{"compound": "rhombohedral Sr6YCr(BO3)6", "space_group": "R-3, no. 148", "method": "r²SCAN+U", "ratio of bulk to shear moduli (K/G)": 1.84, "longitudinal acoustic velocity [km/s]": 6.02, "shear sound velocity [km/s]": 3.38, "Debye velocity [km/s]": 3.76, "Θ_D [K]": 485, "κ_ph,min [W m⁻¹ K⁻¹]": 1.3}
{"compound": "tetragonal Ga2BiAs", "space_group": "P-4m2, no. 115", "method": "r²SCAN+rVV10", "ratio of bulk to shear moduli (K/G)": 1.72, "longitudinal acoustic velocity [km/s]": 3.91, "shear sound velocity [km/s]": 2.24, "Debye velocity [km/s]": 2.49, "Θ_D [K]": 247, "κ_ph,min [W m⁻¹ K⁻¹]": 0.52}
{"compound": "tetragonal Gd2ReO5", "space_group": "P4/n, no. 85", "method": "r2SCAN", "ratio of bulk to shear moduli (K/G)": 2.16, "longitudinal acoustic velocity [km/s]": 5.05, "shear sound velocity [km/s]": 2.70, "Debye velocity [km/s]": 3.02, "Θ_D [K]": 381, "κ_ph,min [W m⁻¹ K⁻¹]": 1.0}
{"compound": "tetragonal ZnRuTeO6", "space_group": "P42nm, no. 102", "method": "r2SCAN", "ratio of bulk to shear moduli (K/G)": 2.10, "longitudinal acoustic velocity [km/s]": 7.15, "shear sound velocity [km/s]": 3.86, "Debye velocity [km/s]": 4.31, "Θ_D [K]": 578, "κ_ph,min [W m⁻¹ K⁻¹]": 1.7}
{"compound": "hexagonal MoTeSe", "space_group": "P63mc, no. 186", "method": "r²SCAN+rVV10", "ratio of bulk to shear moduli (K/G)": 1.39, "longitudinal acoustic velocity [km/s]": 3.50, "shear sound velocity [km/s]": 2.12, "Debye velocity [km/s]": 2.35, "Θ_D [K]": 246, "κ_ph,min [W m⁻¹ K⁻¹]": 0.53}
{"compound": "tetragonal ScIrGa4Al", "space_group": "P4/mmm, no. 123", "method": "r2SCAN", "remark": "metallic, and in good metals electrons carry most of the heat", "ratio of bulk to shear moduli (K/G)": 2.16, "longitudinal acoustic velocity [km/s]": 4.84, "shear sound velocity [km/s]": 2.59, "Debye velocity [km/s]": 2.90, "Θ_D [K]": 335, "κ_ph,min [W m⁻¹ K⁻¹]": 0.84}
{"compound": "HoHg3", "space_group": "P63/mmc", "method": "r2SCAN", "remark": "metallic, and in good metals electrons carry most of the heat", "ratio of bulk to shear moduli (K/G)": 3.87, "longitudinal acoustic velocity [km/s]": 2.64, "shear sound velocity [km/s]": 1.16, "Debye velocity [km/s]": 1.31, "Θ_D [K]": 137, "κ_ph,min [W m⁻¹ K⁻¹]": 0.34}
{"compound": "hexagonal CaLaPd4Sn2", "space_group": "P-6m2, no. 187", "method": "r2SCAN", "remark": "metallic, and in good metals electrons carry most of the heat", "ratio of bulk to shear moduli (K/G)": 2.26, "longitudinal acoustic velocity [km/s]": 3.84, "shear sound velocity [km/s]": 2.03, "Debye velocity [km/s]": 2.27, "Θ_D [K]": 243, "κ_ph,min [W m⁻¹ K⁻¹]": 0.57}